With r2SCAN, we obtain for La2MgCu3 (space group P-3m1) a volume of the unit cell of 260.0 Å³, a number of formula units Z of 2 and a volume per atom of 21.67 Å³.